{"compound": "gadolinium arsenate", "space_group": "I4₁/amd, #141", "method": "SOGGA", "formation energy [eV per atom]": -2.39}
{"compound": "LaB4", "space_group": "P4/mbm", "method": "PBE0", "formation energy [eV per atom]": -0.62}
{"compound": "K₃Cs₂FrBr₆", "space_group": "C2/m, #12", "method": "PET-MAD-S 1.6 (machine-learned potential)", "formation energy [eV per atom]": -2.07}
{"compound": "Bi2MnTe4", "space_group": "R-3m", "method": "r²SCAN+D3", "remark": "D3 may have made this false", "formation energy [eV per atom]": -0.36}
{"compound": "Al3InP2AsSb", "space_group": "P1", "method": "r²SCAN", "formation energy [eV per atom]": -0.50}
{"compound": "Cs4F3Br", "space_group": "Pmmm", "method": "r²SCAN", "formation energy [eV per atom]": -2.60}
{"compound": "PtPd₄Mn", "space_group": "Cmmm, #65", "method": "r²SCAN", "formation energy [eV per atom]": -0.29}
{"compound": "Sr(OH)Cl", "space_group": "P63mc", "method": "r²SCAN", "formation energy [eV per atom]": -2.35}
{"compound": "Ba3SrPb2O6", "space_group": "P-3m1", "method": "SevenNet-0 (machine-learned potential)", "formation energy [eV per atom]": -2.12}
{"compound": "Cr₂SrCs₃Br₉", "space_group": "P3̄m1, #164", "method": "r²SCAN+U+rVV10", "formation energy [eV per atom]": -1.70}
{"compound": "sodium trisulfide", "space_group": "Imm2, #44", "measured": "Na2S3 (phase not stated): formation enthalpy = -103.4 kcal/mol (298 K)", "method": "r²SCAN+rVV10", "formation energy [eV per atom]": -0.80}
{"compound": "MnPt4Ni3", "space_group": "I4/mmm", "method": "r²SCAN", "remark": "doubtful: it includes the strain energy of another functional's geometry", "formation energy [eV per atom]": -0.28}